[DFT-r2SCAN] BaMg2Sn2 in P4/nmm: unit cell volume (Z = 4) = 588.4 Å³, volume per atom = 29.42 Å³
[PET-OMat-S (machine-learned potential)] PdCoGaAl in P4mm, tetragonal: unit cell volume (Z = 1) = 53.37 Å³
[HISS] FeB-type HfSi: unit cell volume = 134.5 Å³, number of formula units Z = 4, volume per atom = 16.81 Å³
[SCAN+rVV10] Sn5Ge4Si3 in P3m1, trigonal: unit cell volume (Z = 1) = 317.2 Å³, volume per atom = 26.43 Å³
[DFT-PBE] CaPd2Ge2 in I4/mmm: unit cell volume (Z = 2) = 193.0 Å³
[DFT (LDA)] IrCo2AgAl4 in R-3m, rhombohedral: unit cell volume (hexagonal axes, Z = 3) = 302.8 Å³
[DFT-r2SCAN] ZrNiCuAl in F-43m, cubic: unit cell volume = 231.4 Å³, number of formula units Z = 4
[r²SCAN+D3(BJ)-ATM] Y5Sc3O4 in C2: unit cell volume (24 atoms) = 439.5 Å³
[vdW-DF-cx] Ti3Se in Cmcm, orthorhombic: unit cell volume (Z = 4) = 259.4 Å³
[DFT-PBEsol] cotunnite-type CaH2 in Pnma, orthorhombic: unit cell volume (Z = 4) = 136.4 Å³
[PET-OMat-S (machine-learned potential)] Ag3Cd in Pm-3m, cubic: unit cell volume = 74.29 Å³, number of formula units Z = 1, volume per atom = 18.57 Å³
[PET-MAD-S 1.6 (machine-learned potential)] In4GeS3 in I4/mmm, tetragonal: unit cell volume (16 atoms) = 354.2 Å³
[SCAN] Zr2WAl in P4/mmm, tetragonal: unit cell volume (Z = 1) = 75.71 Å³
[DFT-PBEsol] Zn2BiNbN4 in Pm, monoclinic: unit cell volume (8 atoms) = 104.9 Å³, volume per atom = 13.11 Å³
[DFT-PBE] zinc-blende AlAs in F-43m: unit cell volume (Z = 4) = 188.9 Å³
[DFT-HSE06] Ag2ZnGa2 in P-3m1, trigonal: unit cell volume (5 atoms) = 91.80 Å³